Calculated properties

## monoclinic zirconium dioxide (space group No. 14), Si-Y pair (Si_Zr–Y_Zr)
HSE06 hybrid DFT results
remark: some electrons of Si_Zr–Y_Zr(-3) may be the host's own; shallow levels aren't counted
minimum stable charge: -3 e

## AuScO (space group P-1)
r2SCAN+rVV10 results
V/N: 14.6 Å³/atom

## ZnZr5 (space group No. 65)
r2SCAN meta-GGA results
Fermi-level DOS projected onto Zr 4d orbitals (per eV per Zr atom): 0.89
Fermi-level DOS projected onto Zn 3d orbitals (per eV per Zn atom): 0.011

## PbSb2Te4 (space group R-3m)
HSE06+D3 results
calculated minimum direct band gap: 0.41 eV
density: 7.34 g/cm^3
energy relative to competing phases: 9 meV per atom